formula	space group	theory	remark	total magnetic moment per formula unit [μB]
RbBaI3	Pnma	DFT-r2SCAN	-	0.00
AgCrF6	P-1	r2SCAN+U	-	1.00
CrOF	P-3	r2SCAN+rVV10	-	0.00
PbLaOF3	R3m	DFT-r2SCAN	-	0.00
K3GdTe2O9	P63/mmc	DFT-r2SCAN	-	7.00
Y2RhSi2	C2/m	DFT-r2SCAN	-	0.00
LiCuTa2S4	R-3m	DFT-r2SCAN	-	0.00
RePt3S8	C2/m	rVV10	another spin order may be lower	1.87